Simulation summary

According to DFT-r2SCAN, V14MoRu (P4/mmm) has a bulk modulus of 192 GPa. At the DFT-HSE06 level, H at an interstitial site in K2ZrGe2O7 (C2/c) shows a transition level above valence band (+1/-1) of 4.44 eV and a transition level below conduction band (+1/-1) of 1.50 eV. According to DFT-r2SCAN, BaNiO2 (P3121) has a formation energy of -1.98 eV/atom. According to DFT-r2SCAN, Al2GeO4(OH)2 (C2/c) has a highest polar longitudinal frequency of 3738 cm-1. At the DFT-r2SCAN level, Zn3Ga8 (Pm-3m) shows a colour CIELAB (L*) of 93, a colour CIELAB (a*) of 0.00, a colour CIELAB (b*) of 0.00 and a colour CIELAB (C*) of 0.00. According to DFT-r2SCAN, Sr2BiSbO2Te3 (Cm) (remark: doubtful) has a hole mass (harmonic mean over directions) of 0.358 m_e. According to r2SCAN with HSE06 band edges, a substitutional Mn impurity at the Sr site in Sr2O(CN2) (R-3m) has a zero phonon line (electron capture at charge +1) of 3.29 eV, a relaxation energy (electron capture at charge +1) of 1.65 eV, a mean phonon energy (electron capture at charge +1) of 56 meV, a lower bound on the Huang Rhys factor (electron capture at charge +1) of 29.7, a classical barrier to nonradiative capture (electron capture at charge +1) of 0.40 eV and an emission peak if radiative (electron capture at charge +1) of 1.64 eV. At the DFT-PBEsol level, Y2ScAlO6(010) (P21/c) (8.3 Å film) shows a calculated band gap of 3.51 eV. According to WC, CaZn5Te6 (P3m1) has an electron effective mass of 0.09 m_e. According to r2SCAN+U, BaCo2(PO4)2 (P-3) has an energy above hull of 24 meV/atom and a density of 3.69 g/cm³. According to r2SCAN+rVV10, MoTeSe (R3m) has a layer spacing in the crystal of 6.78 Å and a shortest contact between layers of 3.87 Å. According to r2SCAN+rVV10, InSnSbS (R3m) has an elastic constant (C11) of 78.7 GPa, an elastic constant (C12) of 51.0 GPa, an elastic constant (C13) of 15.7 GPa, an elastic constant (C33) of 50.3 GPa, an elastic constant (C44) of 22.7 GPa and an elastic constant (C14) of -10.2 GPa.